Computed values

Ti2SnB (P63/mmc) was studied in DFT-r2SCAN, where its unit cell volume (8 atoms) equals 127.8 Å³ and its volume per atom equals 15.97 Å³.
RbY3S4 (R-3m) was studied in r2SCAN+rVV10, where its unit cell volume (hexagonal axes) equals 569.3 Å³, its number of atoms in the cell equals 24 and its volume per atom equals 23.72 Å³.
Within PET-MAD-S 1.6 (machine-learned potential), Sc2InN3 (Immm) is found to have a volume of the unit cell (Z = 2) of 141.2 Å³.
Within DFT-HSE06, BaCaO2 (Pnma) is found to have a conventional cell volume (16 atoms) of 281.1 Å³.
Within DFT-HSE06, Mg2Ge2P3Sb (C2) is found to have a cell volume (16 atoms) of 383.1 Å³ and a volume per atom of 23.94 Å³.
Within DFT-PBEsol, La6BiSbSe6 (Cm) is found to have a unit-cell volume of 982.6 Å³, a number of atoms in the cell of 28 and a volume per atom of 35.09 Å³.
Within r2SCAN+rVV10, MgZnTe2 (P-4m2) is found to have a conventional cell volume of 123.0 Å³, a number of atoms in the cell of 4 and a volume per atom of 30.75 Å³.
cerium disilicide (P6/mmm) was studied in DFT-r2SCAN, where its volume of the unit cell equals 60.24 Å³ and its number of formula units Z equals 1.